Simulation summary

[r2SCAN] Lu2Ti2O7 (lutetium dititanate) in #12, +1.5% strain applied along the [001] axis: average volume per atom = 14.3 Å³/atom